Computed values

1. rhombohedral RhFeSr3O6 [R-3c]: r²SCAN+U bulk modulus 127 GPa
2. C16H8I2N2O2 [P21/c]: r²SCAN+rVV10 shifted to the HSE06 gap zero-frequency electronic refractive index 2.19, high-frequency dielectric constant 4.80, long-wavelength Δn 0.608, optical anisotropy Δn (589 nm) 2.049, absorption threshold for vertical transitions at α = 1 μm⁻¹ 1.68 eV
3. Fe5W(PO4)6 [P1]: r²SCAN+U convex hull distance ΔE_hull 25 meV atom⁻¹, density 3.87 g/cm3
4. Ir, (0001) slab, ≈13 Å thick, Ir → Ru substitution at the outermost Ir sites: HISS+SOC work function φ 4.90 eV
5. tetragonal ordered Mn3Ge0.5Si0.5 [P4/mmm]: r²SCAN + SOC magnetic anisotropy constant K 1.49 MJ/m³, magnetic hardness parameter 5.21, upper bound on (BH)_max 14 kJ/m³, magnetic polarization J (spin only) 0.26 T
6. NiMnSc2O6 [P21/c]: r²SCAN+U effective density of states in the valence band at 300 K 9.6e+19 cm^-3, energy separation to the next valence band of the same spin 0.00 eV, energy distance to the opposite-spin VBM 0.51 eV
7. Pnma MoO3(100)/Pnma Na2S5(011) heterostructure: r²SCAN+rVV10 with HSE06 band edges valence band lineup (MoO3 measured from Na2S5) -2.29 eV, conduction band lineup (MoO3 measured from Na2S5) -1.87 eV
8. orthorhombic NiMnAg4Ge2S8 [Amm2]: DFT-PBEsol average volume per atom 20.4 A^3/atom
9. (112)-oriented orthorhombic Ag5PtLa6 surface [Cmmm]: DFT-r2SCAN surface energy per unit area 0.84 J/m²
10. orthorhombic ZnNiSr6 [Amm2]: DFT-r2SCAN ρλ product along the least favorable axis 37.9 ×10⁻¹⁶ Ω m²
11. orthorhombic GaYN2 [Pmma]: DFT-r2SCAN computed band-gap energy 0.97 eV
12. HfCrRuGa [F-43m]: DFT-r2SCAN bulk modulus 171 GPa
13. rhombohedral AgYS2 [R-3m]: r²SCAN+rVV10 average volume per atom 26.5 A^3/atom
14. tetragonal Mg6SrSi2 [P4/mmm]: DFT-r2SCAN computed band-gap energy 0.00 eV
15. orthorhombic IrSc2 [Pnma]: DFT-r2SCAN mean Sc Bader volume 11.9 Å³, mean Ir Bader volume 36.0 Å³
16. amorphous In3SbTe2: r²SCAN+rVV10 (remark: a learned potential made the glass) density 6.22 g/cm3
17. cubic RhNi4Sc [F-43m]: DFT-r2SCAN DOS at E_F 1.01 per eV per atom
18. orthorhombic La4As3Te [Pmmm]: r²SCAN+rVV10 C11 122 GPa, C12 20.8 GPa, C13 65.9 GPa, C22 167 GPa, C23 21.1 GPa, C33 121 GPa
19. Ba3CaO4 [Amm2]: DFT-r2SCAN P_s 19.4 μC/cm2, switching energy barrier ΔE (upper limit) 30.9 meV atom⁻¹, upper bound on the polar well depth 30.9 meV atom⁻¹, upper bound on the ideal switching field 19.7 MV/cm, energy difference ΔE (non-polar reference minus polar structure) 30.9 meV atom⁻¹
20. C2/m As2Te3(001)/P63/mmc MoTe2(0001) heterostructure: r²SCAN+rVV10 with HSE06 band edges valence band lineup (As2Te3 measured from MoTe2) 0.34 eV, conduction band lineup (As2Te3 measured from MoTe2) -0.20 eV
21. tetragonal Ir2CeSi [I41/amd]: DFT-r2SCAN maximum local spin magnetic moment μ_spin within a sphere 0.72 μB
22. monoclinic Mn2CaCl6 [C2/m]: DFT-HSE06 computed E_g^dir 5.29 eV
23. trigonal ZnHgMg2S4 [P3m1]: DFT-r2SCAN average electron effective mass 0.22 m₀
24. hexagonal SrSb [P-62m]: r²SCAN+rVV10 real part ε_1 of the complex permittivity for 633 nm light 3.5, imaginary part of the relative permittivity at 633 nm 15